DFT results

At the r2SCAN+U level, rhombohedral WMoF6 (tungsten molybdenum fluoride) in R-3 shows a total spin moment per formula unit of 0.00 μB.

According to r2SCAN, hexagonal Th2IrSi3 (thorium iridium silicide) in P6/mmm has a net magnetic moment per formula unit of 0.00 μB.

At the r2SCAN+rVV10 level, K2PuI4Cl2 in C2/m shows a magnetic moment of 0.00 μB per formula unit.

At the r2SCAN+U level, infinite-layer LaNiO2 shows a net magnetic moment of 0.00 μB per formula unit.

According to WC, orthorhombic Ti2W3O12 (titanium tungsten oxide) in Pbcn (remark: another spin order may be lower) has a magnetic moment per formula unit of 1.61 μB.

According to r2SCAN, tetragonal intermetallic ScZr2Rh2 in I4/mmm has a total magnetic moment of 0.00 μB per formula unit.

At the r2SCAN+rVV10 level, orthorhombic Ba7TiN6 (barium titanium nitride) in Pbcn shows a total spin moment of 0.00 μB/formula unit.

At the r2SCAN level, α-MnAs in P63/mmc shows a net magnetic moment per formula unit of 3.40 μB.

According to PBE+U, alpha′-NaV2O5 (remark: in its own antiferromagnetic order) has a net magnetic moment per formula unit of 0.00 μB.

According to HSE06, orthorhombic Ba3Sr4O7 (barium strontium oxide) in Immm has a net moment per formula unit of 0.00 μB.

At the r2SCAN+rVV10 level, rhombohedral AgNbO3 (silver niobium oxide) in R3c shows a magnetic moment of 0.00 μB per formula unit.

According to r2SCAN, rhombohedral NaBiPo2 in R-3m has a magnetic moment of 0.00 μB per formula unit.

At the r2SCAN level, cubic NbGa3C6 (niobium gallium carbide) in Pm-3m shows a total spin moment of 0.00 μB per formula unit.

According to optB86b-vdW, rhombohedral LaSb3Te6 in R3m has a magnetic moment of 0.00 μB/formula unit.

According to r2SCAN, cubic intermetallic PtBe5 in F-43m has a net magnetic moment of 0.00 μB/formula unit.

According to r2SCAN, orthorhombic TiPdP (titanium palladium phosphide) in Pnma has a total magnetic moment of 0.8 μB/formula unit.